First-principles data

anti-rutile dititanium nitride, +2.4% uniaxial strain parallel to [110]
functional: DFT-r2SCAN
electronic DOS in a window of about ±0.2 eV centered on the Fermi energy: 0.461 states/eV per atom
free-carrier plasma energy averaged over all directions: 3.791 eV
ρ × λ (directional average): 13.26 10⁻¹⁶ Ω m²
strain energy E_s: 7.722 meV per atom
uniaxial stress (+ tensile, − compressive): 8.274 GPa